## FeB-type TiSi
LDA results
cell volume (8 atoms): 113.7 Å³
volume per atom: 14.21 Å³

## Ag1 Ba1 Sr1 (#107)
HISS results
cell volume (6 atoms): 255.5 Å³

## Ba4Tc3O12 (R-3m)
r2SCAN results
unit cell volume (hexagonal axes, Z = 3): 782.6 Å³

## Ni9Pd2B10 (Pm-3m)
r2SCAN results
unit cell volume: 380.9 Å³
number of atoms in the cell: 42
volume per atom: 9.070 Å³

## ordered Sr0.75Ca0.25Ag2 (#8)
r2SCAN results
cell volume V (24 atoms): 598.0 Å³

## Au3 Ba1 Si3 Th2 (#187)
PBE results
volume of the conventional unit cell (9 atoms): 216.1 Å³

## Al4 Ga2 In1 O12 Sc1 (#6)
PBEsol results
volume of the unit cell (Z = 1): 209.7 Å³
volume per atom: 10.49 Å³

## N1 Sc1 Ti1 (#187)
PET-OMAD-S (machine-learned potential) results
volume of the conventional unit cell: 81.41 Å³
number of formula units Z: 2

## HgIn2HfS6 (I41/amd)
r2SCAN+rVV10 results
unit cell volume (Z = 8): 1885 Å³

## Pb4Al2TaNbO12 (I4/mmm)
r2SCAN+rVV10 results
volume of the conventional unit cell: 485.1 Å³
number of formula units Z: 2

## Hf2 N2 Se1 (#194)
PET-OMat-S (machine-learned potential) results
cell volume (10 atoms): 150.5 Å³

## Ga1 Sb3 Se1 Te5 (#6)
rVV10 results
unit-cell volume: 320.9 Å³
number of atoms in the cell: 10